Be1 Mg1 Si1 [#216], (331) surface; DFT (r2SCAN); surface energy per unit area: 1.17 J/m2
tetragonal GeS2 [#122], neutral interstitial germanium (Ge(i)), 30-atom cell; evGW0@r2SCAN; calculated largest energy gap near the Fermi level: 2.882 eV; calculated HOMO-LUMO gap: 2.882 eV; vs measured: undoped GeS2 (amorphous): optical gap 3.07 eV
Cu2 Mg1 Sr1 Zn2 [#164]; DFT (r2SCAN); wavelength at the reflectance minimum: 520 nm; dip reflectance: 50 %
PbFCl-type NdSF, zirconium-for-neodymium substitution (ZrNd); hybrid DFT (HSE06) (remark: further charges may be stable; 4f levels left out); (+1/0) CTL above the VBM: 2.13 eV; (+1/0) CTL below the CBM: 0.02 eV
CuAlO2(01-12) (R-3m) on a CuGaO2(01-12) (R-3m) substrate; r2SCAN+rVV10; work of separation: 2.42 J/m2; shortest nearest-neighbor distance across the interface: 1.89 Å; interface dipole Δ: -0.111 eV
C8H13CdCl2N5O4 [#2], vacancy on the hydrogen sublattice (VH), site 2i at 0.02 0.88 0.15, in equilibrium with the phases into which the crystal would decompose; r2SCAN+rVV10 with HSE06 band edges; formation energy with the Fermi level at midgap: 2.04 eV
Nb1 V1 [#129]; DFT (PBEsol); lowest q = 0 optical phonon frequency ν_opt (minus sign if imaginary): 118.4 cm-1
B4 Ir3 La2 Pd2 [#69]; DFT (r2SCAN); number of 5d electrons per lanthanum atom in filled states: 2.1; mean energy of the filled lanthanum 5d states measured from the Fermi level: -3.28 eV; number of 4f electrons per lanthanum atom in filled states: 0.2; mean energy of the filled lanthanum 4f states measured from the Fermi level: -2.58 eV; number of 5d electrons per iridium atom in filled states: 7.8; mean energy of the filled iridium 5d states measured from the Fermi level: -4.08 eV
Ag4 Au1 Pd4 [#139]; DFT (r2SCAN); real dielectric function ε_1(633 nm): -6.7; absorptive part ε_2 of the complex permittivity for 633 nm light: 18
Cu2 O11 Ta4 [#15]; DFT (r2SCAN); vibrational frequency with the highest IR intensity: 300 cm-1; highest infrared intensity among the vibrational modes: 4201 km/mol; total infrared intensity: 26989 km/mol; ω_LO,max: 896 cm-1
Dy1 Li2 Nd1 O2 Se2 [#99]; DFT (r2SCAN); spacing of the two lowest CBs: 0.24 eV; hole effective mass m_p*: 0.76 mₑ; m_dh*: 3.8 mₑ; VB effective density of states at 300 K: 1.9e+20 cm⁻³
Ba3 Ca1 O8 Ti2 [#164]; r2SCAN shifted to the HSE06 gap; refractive index n (λ → ∞): 1.91; ion-clamped dielectric constant: 3.66; index of refraction n for 589 nm light: 1.95; Δn (long-wavelength limit): 0.093; Δn(589 nm): 0.099; V-number: 36
F2 Fe1 Na1 O6 P2 [#14]; r2SCAN+U; hole mass 2° off the a-axis: 8.3 mₑ
As1 In4 P3 [#215], at 600 K; r2SCAN+rVV10; median free path ℓ of the phonons that carry heat: 280 nm; median v_g (heat carriers): 2.5 km/s; thermal-conductivity-weighted median phonon lifetime: 140 ps
H6 Li1 Na1 Zn2 [#15]; r2SCAN shifted to the HSE06 gap; refractive index (589 nm, nearly ⊥ bc plane): 1.83; refractive index along the b axis at 589 nm: 1.85; refractive index at 6° from [001] at a wavelength of 589 nm: 1.91
Cu1 In2 P1 S2 [#119]; DFT (r2SCAN); net spin moment: 0.00 μ_B/atom
Ag1 Cd2 In1 Se4 [#121]; r2SCAN+rVV10 and r2SCAN; Fröhlich α (electrons): 0.270; polaron binding energy E_pol (electron): 6.7 meV; electron effective mass including polaronic renormalisation: 0.082 mₑ; Fröhlich electron-phonon coupling parameter for holes: 0.627; E_b (hole polaron): 16 meV; effective LO phonon energy ħω_LO: 25 meV
Ba4 Pt3 Zn1 [#25]; DFT (r2SCAN); real dielectric function ε_1(633 nm): 3.6; absorptive part ε_2 of the complex permittivity for 633 nm light: 14
Al3 Hf2 Rh1 [#166]; DFT (r2SCAN); Bader volume averaged over Hf sites: 16.1 Å³; Bader volume averaged over Rh sites: 28.3 Å³; Bader volume averaged over Al sites: 13.1 Å³
As1 Ge1 W1 [#12]; DFT (r2SCAN); electronic density of states N(E_F) with SO coupling: 0.11 per eV per atom
Be1 Te2 Zn1 [#31], interstitial beryllium (Be(i)), in the growth that favours it most; r2SCAN+rVV10 with HSE06 band edges (remark: further charges may be stable); defect formation energy ΔH_D,q (q = +2, E_F = E_V): 1.05 eV; defect formation energy ΔH_D,q (q = -2, E_F = E_V): 7.42 eV
Sb3 Sn3 Ti10 [#189]; r2SCAN+DMFT at 600 K with a fixed double counting; share of the density of states projected onto magnetic ions at the poorer gap edge in dynamical mean-field theory (0 if there is no gap or a wide band sets it): 0.00 %
Mo2 Si1 W1 [#131]; vdW-DF-cx; net spin moment: 0.00 μ_B/atom
CaSn4Te5 [R-3m]; r2SCAN+rVV10; volume per atom: 32.0 Å³ per atom